formula; space group; case; method; remark; result
triclinic V2MgTe2O10; P-1; -; r²SCAN; -; "V_zz at the Mg nucleus -0.83 ×10²¹ V/m²; Mg quadrupolar asymmetry parameter η_Q 0.89; absolute value of the nuclear quadrupole coupling constant of magnesium 4.01 MHz; highest zero-field quadrupole resonance frequency of the Mg nuclei 1.08 MHz; V_zz at the V nucleus -4.97 ×10²¹ V/m²; V quadrupolar asymmetry parameter η_Q 0.57"
Ti4ON3; Pm-3m; -; r²SCAN; -; "ω_max 585 cm⁻¹; phonon band centre 361 cm⁻¹; Debye temperature from the mean phonon frequency 693 K; width of the widest forbidden frequency range between phonon bands 167 cm⁻¹; phonon zero-point energy E_ZP 67.2 meV per atom; mass-specific isochoric heat capacity at 298 K 0.611 J/(g K)"
ZrHfO4; Pc; aluminum–aluminum defect pair (Al_Zr–Al_Zr), alloy in an ordered configuration; HSE06; the host may rearrange around Al_Zr–Al_Zr(0); "metastable acceptor ionization energy (0/-1) 1.96 eV; metastable E_CBM - E(0/-1) 3.62 eV"
AlxGa1−xN (x = 0.8125)–AlxGa1−xN (x = 0.3125) heterointerface, (0001) orientation, at the in-plane lattice constant of AlN; -; -; HSE06 + spin-orbit coupling; -; "conduction band offset of the second layer with respect to the first layer -0.691 eV; calculated energy gap of the first layer 5.180 eV; calculated energy gap of the second layer 3.965 eV"